First-principles data

Within vdW-DF-cx, NaKSe (space group P4/nmm, no. 129) is found to have a cell volume (6 atoms) of 181.9 Å³ and a volume per atom of 30.31 Å³.